DFT results

Co2TeO6 in P4_2/mnm, no. 136 | r²SCAN | volumetric mass density 6.60 g cm⁻³ | ΔE vs. competing phases -41 meV/atom | E_coh 4.39 eV per atom
Bi2FeRhO8 in Cmmm, no. 65 | r²SCAN | volumetric mass density 7.980 g cm⁻³ | nearest-neighbor distance averaged over all atoms 2.025 angstrom | unit cell dimension a 6.638 angstrom | b-axis lattice constant 6.725 angstrom | c-axis length 6.569 angstrom | average nearest-neighbor distance at the 6-coordinate Rh site 2.023 angstrom